First-principles data

Ag1 Ge2 Te3 (space group P-1) | r2SCAN+rVV10 | volume of the unit cell (12 atoms): 359.0 Å³
C12H14O4S (space group P21) | r2SCAN+rVV10 | volume of the unit cell (Z = 2): 575.4 Å³